Y4PdAg3 [Pmm2] by DFT (r2SCAN) → single-crystal elastic constant C44 25.2 GPa, single-crystal elastic constant C55 2.9 GPa, single-crystal elastic constant C66 35.6 GPa
GaHg2CuTe4 [I-4] by r2SCAN+rVV10 → single-crystal elastic constant C16 -0.3 GPa